Simulation summary

alpha-MoSi₂ in I4/mmm, tetragonal was studied in rev-vdW-DF2, where its unit cell volume equals 81.24 Å³, its number of atoms in the cell equals 6 and its volume per atom equals 13.54 Å³. Within PET-OMat-S (machine-learned potential), Ti3ZnC in P63/mmc is found to have a unit cell volume of 142.9 Å³ and a number of formula units Z of 2. Within r2SCAN, NbRu in Cmcm, orthorhombic is found to have a unit cell volume of 129.0 Å³ and a number of atoms in the cell of 8. Within r2SCAN, CoMn₂S₄ in C2/m, monoclinic (remark: not the ground state; doubtful: the cell isn't fully relaxed) is found to have a unit cell volume (Z = 2) of 230.2 Å³. beryllonite (BeNaO₄P) was studied in HSEsol, where its unit cell volume (84 atoms) equals 884.5 Å³. Within PBE, BaYInTe3 in Imm2 is found to have a unit cell volume of 449.4 Å³ and a number of formula units Z of 2. Within r2SCAN, LiPbB5O10 in P21/c is found to have a unit cell volume (68 atoms) of 611.3 Å³ and a volume per atom of 8.990 Å³. LuSi in Cmcm, orthorhombic was studied in PBEsol, where its unit cell volume equals 154.8 Å³ and its number of atoms in the cell equals 8. Within HSE06, Al₂CaNi₂Pt in Cmmm, orthorhombic is found to have a unit cell volume (Z = 2) of 189.1 Å³ and a volume per atom of 15.76 Å³. Within r2SCAN, SrVO3 in P21/m is found to have a unit cell volume (10 atoms) of 151.3 Å³. Within r2SCAN, BCd₂Hf in P3̄m1, trigonal is found to have a unit cell volume of 136.5 Å³ and a number of formula units Z of 2. Within MACE-MPA-0+D3(BJ) (machine-learned potential), ordered Si₀.₅Ge₀.₅O₂ in C222₁, orthorhombic is found to have a unit cell volume (24 atoms) of 344.8 Å³ and a volume per atom of 14.37 Å³. Within HSE06, Cs2MnCl5Br in I4mm is found to have a unit cell volume (18 atoms) of 585.4 Å³. Pd₆TiW in P6₃/mmc, hexagonal was studied in r2SCAN, where its unit cell volume (Z = 2) equals 237.1 Å³. Within PBEsol, Pt2BeAg in Fm-3m is found to have a unit cell volume of 222.9 Å³, a number of atoms in the cell of 16 and a volume per atom of 13.93 Å³. F₂O₃S₂ in P1, triclinic was studied in r2SCAN+D4, where its unit cell volume equals 120.6 Å³ and its number of formula units Z equals 1.